Simulation summary

- Co5PtAl6 (Cmmm, #65): r²SCAN N_3d(EF) of Co in states/(eV·Co atom) 0.28, N_5d(EF) of Pt in states/(eV·Pt atom) 0.096, N_3p(EF) of Al in states/(eV·Al atom) 0.11